According to PBEsol, tetragonal MnCoNi (I4mm) (remark: not the ground state) has a unit cell volume of 65.16 Å³, a number of atoms in the cell of 6 and a volume per atom of 10.86 Å³.
At the PBEsol level, cubic AgCuAl (F-43m) shows a unit cell volume of 198.3 Å³ and a number of formula units Z of 4.